First-principles data

crystal  symmetry  case  theory  atomic volume [Å^3/atom]
SnSeS  P3m1  2 + 2 superlattice  PET-MAD-S 1.6+D3(BJ) (machine-learned potential)  24.4
KCN5O2  Cc  biaxial ε_∥ = -1.5%, (001) plane  DFT-PBEsol  13.8